formula & space group & expt. & theory & remark & result \\
\hline
LaPdAl3 & Pnma & - & DFT (r2SCAN) & - & principal component of the electric field gradient at the lanthanum site 9.43 ×10²¹ V/m²; asymmetry parameter η of the La EFG tensor 0.75; magnitude of e²qQ/h at the La site 47.0 MHz; highest La NQR frequency 9.47 MHz; principal component of the electric field gradient at the palladium site -1.60 ×10²¹ V/m²; asymmetry parameter η of the Pd EFG tensor 0.33 \\
a-SiYLaON (15.3 at.% Si, 14.9 at.% Y, 9 at.% La, 49.9 at.% O and 11 at.% N) & - & - & DFT (r2SCAN) & a learned potential made the glass & per-atom formation energy -3.082 eV/atom \\
tetragonal Mo$_{3}$Au$_{2}$ intermetallic & I4/mmm & - & DFT-PBEsol & - & E$_{f}$ 0.16 eV/atom \\
orthorhombic LaGe$_{3}$ (lanthanum germanide) & Cmcm & - & DFT (r2SCAN) & - & unscreened Drude plasma frequency ħω_p 5.02 eV; lowest bare plasma energy over all polarisations 1.87 eV; lowest-energy plasmon 14.64 eV; plasmonic quality factor −ε$_{1}$/ε$_{2}$ at 633 nm 0.28; solar absorptance at zero transmittance 38 % \\
tetragonal CrTiIrO$_{6}$ (chromium titanium iridium oxide) & P4$_{2}$nm & - & r2SCAN+U & - & mean atomic volume 10.3 Å³/atom \\
monoclinic ruthenia & C2/m & RuO2 (phase not stated): bulk modulus = 270 GPa (single crystal, isothermal, K' assumed 4, diamond anvil cell XRD); RuO2 (rutile, P42/mnm): density = 6.97 g/cm³ & DFT (r2SCAN) & - & G-modulus 66.7 GPa; tensile modulus 178 GPa; ν 0.34; theoretical density 6.61 g cm⁻³; K 163 GPa; universal elastic anisotropy index 2.6 \\
K2CdSb2 & C2/m & - & r2SCAN+rVV10 & - & reflectivity at 450 nm 41 %; reflectivity at 550 nm 34 %; reflectivity at 633 nm 34 %; reflectivity at 650 nm 34 % \\
monoclinic Ba$_{2}$Pt$_{2}$Ga intermetallic & C2/c & - & DFT (r2SCAN) & - & hyperbolic bandwidth 0.00 eV; absorptive part ε$_{2}$ of the interband dielectric function averaged from 800 to 2500 nm 36 \\
Li3PO4 & Pnma & - & DFT (r2SCAN) & - & Bader partial charge averaged over Li sites 0.90 e; Bader partial charge averaged over P sites 3.87 e; Bader partial charge averaged over O sites -1.64 e \\
tetragonal BaAuIn$_{5}$ intermetallic & P4/mmm & - & DFT (r2SCAN) & - & Ba 5d partial density of states at the Fermi level per eV per Ba atom 0.41; Au 5d partial density of states at the Fermi level per eV per Au atom 0.091; In 5s partial density of states at the Fermi level per eV per In atom 0.085; In 5p partial density of states at the Fermi level per eV per In atom 0.38 \\
tetragonal SrTcMnP$_{2}$ (strontium technetium manganese phosphide) & I-4m2 & - & DFT (r2SCAN) & - & real part of the dielectric constant at a wavelength of 633 nm 3.9; imaginary permittivity ε″ at 633 nm 15 \\
Ca2Pd6Ge & C2/m & - & DFT (r2SCAN) & - & real part of the dielectric constant at a wavelength of 633 nm -5.0; imaginary permittivity ε″ at 633 nm 16 \\